α-Li₃N, +1.2% (0001) biaxial strain by PET-OMat-S (machine-learned potential) => E_strain 1.505 meV/atom, mean in-plane stress σ_∥ (positive = tensile) 1.784 GPa